DFT results

With r²SCAN+U, we obtain for NaMo₂O₄ in C2/c, monoclinic a net moment per formula unit of 0.00 μB. Calculations on Na₂SrO₂ in P-3m1, trigonal with r²SCAN+rVV10 yield a net moment per formula unit of 0.00 μB. With PBE0, we obtain for VOI in P2/c, monoclinic a net moment per formula unit of 0.00 μB. Calculations on K₃ScBi₂ in Ibam, orthorhombic with r²SCAN+rVV10 yield a net moment per formula unit of 0.00 μB.